First-principles data

1. Hf2CuGe2 [C2/m]: r²SCAN average Bader volume of Hf 15.2 Å³, average Bader volume of Cu 14.0 Å³, average Bader volume of Ge 19.6 Å³
2. NaTlThCl₆ [P-31c]: r²SCAN+rVV10 average Bader volume of Na 9.1 Å³, average Bader volume of Tl 32.8 Å³, average Bader volume of Th 20.2 Å³, average Bader volume of Cl 36.3 Å³
3. MgPd₆Sb₂ [P-62m]: r²SCAN average Bader volume of Mg 5.3 Å³, average Bader volume of Pd 18.2 Å³, average Bader volume of Sb 17.6 Å³
4. Hg₂ZnO₃ [Cmc2₁]: r²SCAN average Bader volume of Hg 21.0 Å³, average Bader volume of Zn 10.8 Å³, average Bader volume of O 13.2 Å³
5. Ta4Nb2Fe7 [R-3m]: r²SCAN average Bader volume of Ta 16.1 Å³, average Bader volume of Nb 15.0 Å³, average Bader volume of Fe 13.2 Å³
6. Fe₂MnGa [P4/mmm]: r²SCAN average Bader volume of Fe 12.4 Å³, average Bader volume of Mn 11.7 Å³, average Bader volume of Ga 13.9 Å³
7. Mg₂Ag₉In [P4/mmm]: r²SCAN average Bader volume of Mg 6.2 Å³, average Bader volume of Ag 20.3 Å³, average Bader volume of In 18.4 Å³
8. BaSr3Sb3 [P213]: r²SCAN+rVV10 average Bader volume of Ba 29.1 Å³, average Bader volume of Sr 21.8 Å³, average Bader volume of Sb 53.7 Å³
9. AgGaSiSe₄ [I-4]: r²SCAN+rVV10 average Bader volume of Ag 22.4 Å³, average Bader volume of Ga 14.6 Å³, average Bader volume of Si 8.8 Å³, average Bader volume of Se 32.1 Å³
10. Cs₃Nd₂HoTe₆ [C2/m]: r²SCAN+rVV10 average Bader volume of Cs 40.2 Å³, average Bader volume of Nd 21.7 Å³, average Bader volume of Ho 17.8 Å³, average Bader volume of Te 50.0 Å³
11. Co₄Ga₃Ge [R3]: r²SCAN average Bader volume of Co 11.9 Å³, average Bader volume of Ga 12.0 Å³, average Bader volume of Ge 13.7 Å³
12. ScIrAs [P-62m]: r²SCAN average Bader volume of Sc 10.6 Å³, average Bader volume of Ir 20.4 Å³, average Bader volume of As 18.2 Å³
13. KScBr4 [C2/c]: r²SCAN+rVV10 average Bader volume of K 22.2 Å³, average Bader volume of Sc 10.6 Å³, average Bader volume of Br 38.7 Å³
14. Au₄InSb₂ [P-1]: r²SCAN average Bader volume of Au 23.2 Å³, average Bader volume of In 20.0 Å³, average Bader volume of Sb 23.7 Å³
15. Ba₂V₂OSe₂F₂ [I4/mmm]: r²SCAN average Bader volume of Ba 23.6 Å³, average Bader volume of V 11.3 Å³, average Bader volume of O 12.9 Å³, average Bader volume of Se 30.0 Å³, average Bader volume of F 14.6 Å³
16. TiTa₅W₂ [I4/mmm]: r²SCAN average Bader volume of Ti 11.1 Å³, average Bader volume of Ta 17.7 Å³, average Bader volume of W 19.4 Å³
17. LaY₂Mg₃Ir₃ [Amm2]: r²SCAN average Bader volume of La 21.9 Å³, average Bader volume of Y 16.1 Å³, average Bader volume of Mg 6.8 Å³, average Bader volume of Ir 38.5 Å³
18. SrZn₂WN₄ [I-42m]: r²SCAN average Bader volume of Sr 16.2 Å³, average Bader volume of Zn 11.4 Å³, average Bader volume of W 11.6 Å³, average Bader volume of N 14.5 Å³
19. Zr₆ZnGa [P4/mmm]: r²SCAN average Bader volume of Zr 19.4 Å³, average Bader volume of Zn 22.9 Å³, average Bader volume of Ga 24.8 Å³
20. InGa5Al [P4/mmm]: r²SCAN average Bader volume of In 25.4 Å³, average Bader volume of Ga 19.6 Å³, average Bader volume of Al 13.2 Å³
21. Cs₃Ca₄F₁₂ [Im-3m]: r²SCAN average Bader volume of Cs 32.2 Å³, average Bader volume of Ca 11.7 Å³, average Bader volume of F 16.9 Å³
22. C₁₈H₁₀CrN₂O₆ [P-1]: r²SCAN+rVV10 average Bader volume of N 10.8 Å³, average Bader volume of H 6.3 Å³, average Bader volume of Cr 7.9 Å³, average Bader volume of C 10.3 Å³, average Bader volume of O 18.8 Å³
23. C₂₂H₂₆F₄I₂N₄O₂ [P-1]: r²SCAN+rVV10 average Bader volume of C 8.4 Å³, average Bader volume of H 6.1 Å³, average Bader volume of O 16.8 Å³, average Bader volume of N 14.5 Å³, average Bader volume of I 45.0 Å³, average Bader volume of F 14.9 Å³
24. Ba₂Sn(OH)₈ [P2₁/c]: r²SCAN average Bader volume of Ba 24.5 Å³, average Bader volume of Sn 10.0 Å³, average Bader volume of O 16.6 Å³, average Bader volume of H 2.2 Å³